Computed values

Task: estimate the CHGNet 0.3.0 (machine-learned potential) result for NbCo4Ti5 in P4/mmm.
Answer: unit-cell volume 141.2 Å³ and number of atoms in the cell 10

Task: estimate the r²SCAN result for Ca3V2O8 in R-3m.
Answer: unit-cell volume (hexagonal axes, Z = 3) 500.3 Å³

Q: What does GFN1-xTB (tight binding) give for Ga3AlP2As2 in R3m?
A: The unit-cell volume (hexagonal axes) is 544.7 Å³, the number of formula units Z is 3 and the volume per atom is 22.70 Å³.

Q: What does PBE give for Zn6Cu2CO in P4/mmm?
A: The unit-cell volume (10 atoms) is 140.7 Å³.

Q: What does r²SCAN give for Ti<sub>2</sub>MnF<sub>9</sub> in P-3m1, No. 164?
A: The unit-cell volume is 184.1 Å³ and the number of formula units Z is 1.

Task: estimate the SevenNet-0 (machine-learned potential) result for PbLa<sub>2</sub>Se<sub>3</sub> in P-3m1, No. 164.
Answer: unit-cell volume (Z = 1) 179.3 Å³

Q: What does rev-vdW-DF2 give for SbBAs2 in P-3m1?
A: The unit-cell volume (8 atoms) is 156.4 Å³.

Task: estimate the rev-vdW-DF2 result for CdPb<sub>5</sub>S<sub>6</sub> in Cmm2, No. 35.
Answer: unit-cell volume 629.0 Å³ and number of formula units Z 2

Task: estimate the HSE06 result for PdAuCu<sub>2</sub>In<sub>8</sub> in I4/mmm, No. 139.
Answer: unit-cell volume (24 atoms) 527.8 Å³

Task: estimate the HSE12 result for SrPb2Te3 in P-3m1.
Answer: unit-cell volume 214.0 Å³ and number of atoms in the cell 6

Task: estimate the MACE-MPA-0 (machine-learned potential) result for CdZn<sub>5</sub>S<sub>6</sub> in P3m1, No. 156.
Answer: unit-cell volume (12 atoms) 254.2 Å³ and volume per atom 21.18 Å³

Q: What does r²SCAN+D3 give for K<sub>2</sub>WO<sub>4</sub> in C2/m, No. 12?
A: The unit-cell volume (28 atoms) is 500.4 Å³.

Q: What does r²SCAN+D3(BJ) give for AgNbS<sub>3</sub> in P2<sub>1</sub>/m, No. 11?
A: The unit-cell volume is 196.3 Å³, the number of atoms in the cell is 10 and the volume per atom is 19.63 Å³.

Q: What does r²SCAN+rVV10 give for CaInP in P3m1, No. 156?
A: The unit-cell volume is 76.83 Å³ and the number of atoms in the cell is 3.

Q: What does rev-vdW-DF2 give for Ni<sub>3</sub>Cl<sub>5</sub>Br in Cm, No. 8?
A: The unit-cell volume is 362.5 Å³ and the number of atoms in the cell is 18.

Q: What does r²SCAN+rVV10 give for Ga<sub>2</sub>Si<sub>2</sub>O<sub>7</sub> in P2<sub>1</sub>/c, No. 14?
A: The unit-cell volume is 238.3 Å³ and the number of formula units Z is 2.